First-principles data

At the DFT-r2SCAN level, orthorhombic Fe4Ge2Si4Y3 [Cmmm, #65] (remark: the magnetic order is undecided) shows a net magnetic moment of 0.00 μB per atom.
At the DFT-r2SCAN level, monoclinic Na3S6U2V [C2/m, #12] shows a net magnetic moment of 0.00 μB per atom.
According to AM05, triclinic Cr2MnS4 [P-1, #2] (constrained to the MnCr2Se4 lattice) has a net magnetic moment of 0.00 μB per atom. As measured, unstrained Cr2MnS4 (spinel, Fd-3m) has a saturation moment per atom of 0.171 μB (canted Yafet-Kittel spin structure).
According to DFT-r2SCAN, hexagonal C4Mo3Re2 [P63/mmc, #194] has a net magnetic moment of 0.00 μB per atom.